1. monoclinic Ba(BF4)2 in C2/m: DFT (r2SCAN) m_e* 1.00 m0
2. FrCaP in P4/nmm: r2SCAN+rVV10 m_e* 0.50 m0